First-principles data

| Formula | Space group | Method | Softest optical mode frequency at q = 0 (negative if unstable) [cm-1] |
|---|---|---|---|
| KCsO | P4/nmm | r²SCAN | -48.60 |